Computed values

Al5P3BiSb (R3m) by r²SCAN => lowest optical phonon at the zone centre (negative if imaginary) 36.03 cm⁻¹
Lu4Hf3O12 (P-1) by r2SCAN shifted to the HSE06 gap => onset of direct absorption at 1 per μm 6.25 eV, calculated onset above band gap 0.05 eV, onset of direct absorption at 10 per μm 6.73 eV, direct absorption at 589 nm 0.00 per μm, efficiency of an ideal solar cell 0.5 μm thick by direct absorption 0.0 %
K2TlUBr6 (C2/m) by r2SCAN+U => energy above hull 56 meV/atom, density 4.13 g/cm³
AgMg2WO6 (P1), at 300 K by r²SCAN => cubic forces at classical thermal displacements percent of harmonic 17, four phonon percent of heat carrying phonons scattering 9, tunnelling percent of conductivity 10
SnSe (I4/mmm), external pressure of 2 GPa by r2SCAN+rVV10 => lowest optical phonon at the zone centre (negative if imaginary) 35.79 cm⁻¹
Hf2Ge (I4/mcm) by r²SCAN => bulk modulus 142 GPa
Zr2SnSSe5 (Cm), (001) biaxial strain, ε∥ = +1.6%, ε⊥ = 0 by BEEF-vdW => energy relative to the unstrained cell 3.789 meV/atom, mean in-plane stress, positive in tension 1.307 GPa
ZnGa2SiAs4 (I-42m) by r²SCAN => powder d 83.6 pm/V, largest d with pump and harmonic polarised alike 114 pm/V, Miller ratio 0.076 pm/V
RuAgCu2 (P2/m), in the NiAgCu2 lattice by HSE06 => density of states within about 0.2 eV of the Fermi level 0.249 states/eV per atom, mean Fermi velocity 8.876 10⁵ m/s
CdGa4Sb4Se (R3m), electrons by HSE06 with spin–orbit coupling => highest power factor over relaxation time (300 K) 8.8 ×10¹⁰ W/(m K² s), highest power factor over relaxation time (600 K) 29 ×10¹⁰ W/(m K² s), highest power factor over relaxation time (900 K) 57 ×10¹⁰ W/(m K² s)
Ti4Pd2In5 (P2/m) by r²SCAN => electrons per atom (filled shells, Ti 3d) 2.9, band centre from the Fermi level (filled shells, Ti 3d) -1.70 eV, electrons per atom (filled shells, Pd 4d) 9.2, band centre from the Fermi level (filled shells, Pd 4d) -3.98 eV, electrons per atom (filled shells, In 5s) 1.1, band centre from the Fermi level (filled shells, In 5s) -6.03 eV
SnSe2/Mo0.5W0.5Te2 vdW heterojunction by r2SCAN+rVV10 (remark: unreliable, as it has next to no gap) => binding energy 15.4 meV/Å², spacing 3.66 Å, interface dipole 0.354 eV
K2CuAs (Cmcm), for T = 300 K by r2SCAN+rVV10 => lattice thermal conductivity (a) 1.5 W/(m K), lattice thermal conductivity (b) 1.2 W/(m K), lattice thermal conductivity (c) 1.5 W/(m K)
AgGaSe2 (P-4m2) by GAM => energy relative to the I-42d structure 36.73 meV/atom
Y2GeO5 (C2/c), P substituting for Ge, 1 in 4 by PBEsol => substitution energy -0.01 eV
BaCaPBr (R3m) by r2SCAN+rVV10 shifted to the HSE06 gap => refractive index at long wavelengths 2.32, electronic permittivity 5.37, refractive index at 589 nm 2.64, birefringence at long wavelengths 0.029, birefringence at 589 nm 0.122, onset of direct absorption at 1 per μm 2.23 eV
Rb5ThO5 (C2/m) by r²SCAN => resistivity times mean free path along worst axis 258 ×10⁻¹⁶ Ω m², spin polarisation of current -100 %
WNi12Zn3 (P4/mmm) by r²SCAN => states at the Fermi level per eV per atom of its element (W 5d) 0.44, states at the Fermi level per eV per atom of its element (Ni 3d) 0.62, states at the Fermi level per eV per atom of its element (Zn 3d) 0.016
Pr3WO6Cl3 (P63/m) by r²SCAN => bulk over shear modulus 1.85, longitudinal sound speed 5.27 km/s, transverse sound speed 2.95 km/s, mean sound speed 3.29 km/s, Debye temperature 390 K, minimum lattice thermal conductivity 0.99 W/(m K)
C30H24MnN4O8 (P-1) by r2SCAN+rVV10 => bulk modulus 18 GPa
C13H11AgClN3 (P-1) by r2SCAN+rVV10 shifted to the HSE06 gap => onset of direct absorption at 1 per μm 3.22 eV, calculated onset above band gap 0.06 eV, onset of direct absorption at 10 per μm 3.24 eV, direct absorption at 589 nm 0.00 per μm, efficiency of an ideal solar cell 0.5 μm thick by direct absorption 2.6 %
LaFeAl11 (C2/m) by r²SCAN => elastic constant (C44) 54.1 GPa, elastic constant (C55) 50.9 GPa, elastic constant (C66) 57.6 GPa, elastic constant (C15) 0.4 GPa, elastic constant (C25) -10.9 GPa, elastic constant (C35) 5.3 GPa
BaSbP (P21/m) by r2SCAN+rVV10 => states at the Fermi level per eV per atom of its element (Ba 5d) 0.20, states at the Fermi level per eV per atom of its element (Sb 5s) 0.036, states at the Fermi level per eV per atom of its element (Sb 5p) 0.37, states at the Fermi level per eV per atom of its element (P 3p) 0.25
MnS (P63/mmc) by PBEsol+DMFT (remark: not the ground state) => largest lasting moment of a d shell in the paramagnet 2.421 μB, largest instantaneous moment of a d shell 2.905 μB